DFT results

monoclinic PbTiO$_3$ in C2/c was studied in r²SCAN, where its bulk modulus equals 42 GPa. Experimentally, PbTiO3 (P4mm) has a bulk modulus of 81.56 GPa.
NaLa2PaO6 in R3 was studied in r2SCAN shifted to the HSE06 gap, where its refractive index at 589 nm (across c) equals 1.95 and its refractive index at 589 nm (along c) equals 1.92.
cubic Mn$_{15}$O$_{20}$Br$_6$ in Fm$\bar{3}$m was studied in r2SCAN+U, where its highest phonon frequency equals 708 cm-1, its highest longitudinal phonon frequency at gamma equals 690 cm-1, its mean phonon frequency equals 339 cm-1, its Debye temperature of the mean phonon frequency equals 651 K, its widest phonon gap equals 25 cm-1 and its zero point energy equals 63.1 meV/atom.
Within r2SCAN+rVV10, LaIn4 in Imma is found to have a shear modulus of 27 GPa and a Young's modulus of 70 GPa.
tetragonal Rh$_3$In in I4/mmm was studied in r²SCAN, where its plasma frequency equals 2.65 eV, its rms Fermi velocity equals 2.33 ×10⁵ m/s, its resistivity times mean free path equals 21.0 ×10⁻¹⁶ Ω m², its lowest plasma frequency equals 2.62 eV, its highest plasma frequency equals 2.71 eV and its resistivity times mean free path along best axis equals 20.3 ×10⁻¹⁶ Ω m².
Within r2SCAN with HSE06 band edges, a Zr interstitial in rhombohedral K$_2$Zr(BO$_3$)$_2$ in R$\bar{3}$m (remark: further charges may be stable) is found to have a zero phonon line (electron capture at charge +3) of 2.72 eV, a relaxation energy (electron capture at charge +3) of 1.02 eV, a mean phonon energy (electron capture at charge +3) of 60 meV, a classical barrier to nonradiative capture (electron capture at charge +3) of 0.71 eV, an emission peak if radiative (electron capture at charge +3) of 1.70 eV and an emission width at 300 K (electron capture at charge +3) of 0.64 eV.
hexagonal Ti$_6$ZnSb$_2$ in P$\bar{6}$2m was studied in GGA-PBEsol, where its elastic constant C33 equals 164.3 GPa, its elastic constant C44 equals 75.53 GPa, its Poisson's ratio (Hill average) equals 0.282, its longitudinal speed of sound in a polycrystal equals 5.788 km/s, its transverse speed of sound in a polycrystal equals 3.189 km/s and its elastic Debye temperature equals 407.8 K.
Within r²SCAN, orthorhombic V$_6$Cr$_5$Si in Immm is found to have a plasma frequency of 3.47 eV, a rms Fermi velocity of 2.83 ×10⁵ m/s, a resistivity times mean free path of 12.3 ×10⁻¹⁶ Ω m², a lowest plasma frequency of 3.11 eV, a highest plasma frequency of 4.02 eV and a resistivity times mean free path along best axis of 9.23 ×10⁻¹⁶ Ω m².
monoclinic BaSbO$_3$ in C2/m was studied in GGA-PBEsol (remark: doubtful), where its mean electron mass equals 0.27 electron masses.
monoclinic CuMg$_2$IrO$_6$ in P2$_1$/c was studied in r²SCAN, where its log moment slope with log volume equals 1.32 and its hydrostatic bulk modulus equals 121 GPa.
Within r²SCAN, tetragonal Mg$_4$NbPt$_5$ in P4/mmm is found to have a nearest neighbours (Mg–Pt) of 2.72 Å and a nearest neighbours (Nb–Pt) of 2.81 Å.
trigonal MnBPO$_4$(OH)$_2$ in P3$_2$21 was studied in HSE, where its calculated band gap equals 5.86 eV.
orthorhombic Ge$_5$Si$_4$C in Imm2 (under 5 GPa) was studied in GFN1-xTB (tight binding), where its calculated band gap equals 0.00 eV.
Mobile holes (h⁺) in orthorhombic SnO in Pca2$_1$ was studied in r2SCAN + spin-orbit coupling, where its highest power factor over relaxation time (300 K) equals 7.6 ×10¹⁰ W/(m K² s), its highest power factor over relaxation time (600 K) equals 19 ×10¹⁰ W/(m K² s) and its highest power factor over relaxation time (900 K) equals 32 ×10¹⁰ W/(m K² s).
Within r²SCAN, orthorhombic Sr$_2$PuO$_4$ in Pbam is found to have an electron mass (along c) of 7.3 m_e, an electron mass (along b) of 25 m_e and an electron mass (along a) of 36 m_e.
Within r²SCAN, Ti7Ta8PtC16 in P-1 is found to have a net moment of 0.00 μB per atom.